Computed values

Q: What does r2SCAN+U give for rubidium iron fluoride (Rb$_2$FeF$_5$) [No. 62]?
A: The average vibrational frequency of the rubidium atoms is 85 cm-1, the average vibrational frequency of the iron atoms is 278 cm-1 and the average vibrational frequency of the fluorine atoms is 259 cm-1.

Q: What does DFT-r2SCAN give for LaAuZn2In [I-4m2]?
A: The compression modulus is 82 GPa.